amorphous Ge26P14Si7Te53 was studied in r2SCAN+rVV10 (remark: a learned potential made the glass), where its ρ equals 4.936 g/cm³, its E-modulus equals 24.853 GPa, its ⟨CN⟩ equals 2.843, its average nearest-neighbor bond length equals 2.591 Å and its ΔEf equals 0.057 eV/atom.
Within r2SCAN+rVV10, amorphous 28.2Bi₂O₃-51.3BaO-20.5PbO (mol%) (remark: a learned potential made the glass) is found to have a ρ of 6.936 g/cm³, an E-modulus of 33.608 GPa, an average cation coordination number of 4.765, an average nearest-neighbor bond length of 2.461 Å and a ΔEf of -1.880 eV/atom.